Ge2Sn3S6Se4 (P3m1, trigonal)
functional: rev-vdW-DF2
cell volume (15 atoms): 344.5 Å³

Ru3Cu3Al2 (R-3m, rhombohedral)
functional: PBEsol
volume of the unit cell (hexagonal axes, 24 atoms): 304.5 Å³

Mg3SnO5 (C2/m, monoclinic)
functional: r2SCAN
unit cell volume: 392.8 Å³
number of formula units Z: 4

In2Sb2Al3As7 (R3m, rhombohedral)
functional: r2SCAN
cell volume (hexagonal axes, 42 atoms): 1156 Å³
volume per atom: 27.53 Å³